Calculated properties

r2SCAN gives the Rh(3d) photoemission peak of tetragonal TiRh (reference: rhodium, in space group 225) a core-level binding energy referenced to the Fermi level of 307.47 eV, a XPS chemical shift of 0.27 eV, a core-level shift in the initial-state approximation of 0.13 eV and a BE shift due to core-hole screening of 0.14 eV.

r2SCAN predicts that the Te(3d) photoemission peak of Bi2Te3-type In₂Te₃ (reference: NiTe2, in space group 164) has a core-level binding energy referenced to the Fermi level of 571.84 eV, a XPS chemical shift of -0.78 eV, a core-level shift in the initial-state approximation of -1.09 eV and a BE shift due to core-hole screening of 0.31 eV.

r2SCAN gives the N(1s) photoemission peak of Hf₅Al₃N (#193) (reference: TiN, in space group 225) a core-level binding energy referenced to the Fermi level of 396.79 eV, a XPS chemical shift of -0.38 eV, a core-level shift in the initial-state approximation of -0.35 eV and a BE shift due to core-hole screening of -0.03 eV.

r2SCAN predicts that the Co(2p) photoemission peak of WCo₇ (#187) (reference: CoTe2, in space group 164) has a core-level binding energy referenced to the Fermi level of 778.29 eV, a XPS chemical shift of 0.23 eV, a core-level shift in the initial-state approximation of 0.72 eV and a BE shift due to core-hole screening of -0.49 eV.

r2SCAN predicts that the N(1s) photoemission peak of Al₇C₃N₃ (#186) (reference: TiN, in space group 225) has a core-level binding energy referenced to the Fermi level of 397.45 eV, a XPS chemical shift of 0.28 eV, a core-level shift in the initial-state approximation of -0.68 eV and a BE shift due to core-hole screening of 0.96 eV.

r2SCAN gives the Cu 2p core level of Cu2HgSnSe2S2 (C2) (reference: copper, in space group 225) a core-level binding energy referenced to the Fermi level of 932.12 eV, a XPS chemical shift of -0.58 eV, a core-level shift in the initial-state approximation of -1.22 eV and a BE shift due to core-hole screening of 0.64 eV.

r2SCAN predicts that the Ca(2p) photoemission peak of CaNi₂Si₂ (#139) (reference: calcium, in space group 225) has a core-level binding energy referenced to the Fermi level of 344.70 eV, a XPS chemical shift of -1.50 eV, a core-level shift in the initial-state approximation of -2.12 eV and a BE shift due to core-hole screening of 0.62 eV.

r2SCAN gives the Ni(2p) photoemission peak of TaNiGe (#62) (reference: NiAl, in space group 221) a core-level binding energy referenced to the Fermi level of 852.79 eV, a XPS chemical shift of -0.01 eV, a core-level shift in the initial-state approximation of 0.11 eV and a BE shift due to core-hole screening of -0.12 eV.